Calculations on Y<sub>2</sub>AmF<sub>8</sub> (space group C2/m) with r²SCAN yield a conduction-band effective mass of 0.64 m_e.
With r²SCAN shifted to the HSE06 gap + SOC, we obtain for half-Heusler LuNiBi (space group F-43m) a direct absorption coefficient at 589 nm of 42 per μm and a maximum theoretical PV efficiency for a 0.5-micrometer-thick absorber (direct absorption only) of 0.3 %.
With r²SCAN with HSE06 band edges, we obtain for a Be-site vacancy (V<sub>Be</sub>) in ZnBe<sub>2</sub>S<sub>3</sub> (space group Fdd2) (at (0, 0, 0.5) on Wyckoff site 8a, growth optimized to form this defect) (remark: further charges may be stable) a formation energy ΔE<sub>f</sub> with the Fermi level at the center of the bandgap of 0.80 eV.
With r²SCAN, we obtain for Ag<sub>3</sub>ZnGa<sub>6</sub> (space group P-3m1) a plasma frequency of 7.23 eV, an RMS Fermi velocity of 10.8 ×10⁵ m/s, a λ × ρ<sub>0</sub> of 10.9 ×10⁻¹⁶ Ω m², a ħω_p,min of 5.66 eV, a largest principal plasma frequency of 7.90 eV and a ρλ product along the best axis of 9.43 ×10⁻¹⁶ Ω m².
Calculations on Pd<sub>3</sub>Ga (space group I4/mcm) with r²SCAN yield a real part of the dielectric constant at a wavelength of 633 nm of -2.1 and an imaginary permittivity ε″ at 633 nm of 25.
With r²SCAN, we obtain for Li<sub>6</sub>Nd(BO<sub>3</sub>)<sub>3</sub> (space group P2<sub>1</sub>/c) a 11 component of the elastic stiffness tensor in Voigt notation of 157 GPa, a 12 component of the elastic stiffness tensor in Voigt notation of 60.2 GPa, a 13 component of the elastic stiffness tensor in Voigt notation of 49.9 GPa, a 22 component of the elastic stiffness tensor in Voigt notation of 141 GPa, a 23 component of the elastic stiffness tensor in Voigt notation of 51.6 GPa and a 33 component of the elastic stiffness tensor in Voigt notation of 113 GPa.
With r²SCAN, we obtain for VNiPt<sub>3</sub> (space group C2/c) a magnitude of C<sub>Q</sub>(Ni) of 4.63 MHz and a highest Ni NQR frequency of 2.48 MHz.
With HSE06+D3, we obtain for In<sub>2</sub>Sn<sub>25</sub>S<sub>51</sub> (space group P3) (remark: the magnetic order is undecided) a net magnetic moment μ of 0.03 μ_B/atom.